First-principles data

compound  symmetry  theory  result
Cd2HgZn3Se6  P3m1  Stillinger-Weber (force field)  unit cell volume 301.7 Å³; number of formula units Z 1
LiScGeO4  P4_122  r2SCAN meta-GGA  unit cell volume 302.7 Å³; number of atoms in the cell 28
In6AsSb5  Cm  DFT (PBEsol)  unit cell volume (Z = 2) 804.3 Å³
CaCu3Si2  C2/m  SevenNet-0 (machine-learned potential)  unit cell volume 376.2 Å³; number of atoms in the cell 24